Computed values

At the r²SCAN level, Bi2La3PSbY [Pm] shows a mean interatomic distance between lanthanum and its 6 nearest neighbouring atoms of 3.222 Å and a mean interatomic distance between yttrium and its 6 nearest neighbouring atoms of 3.146 Å.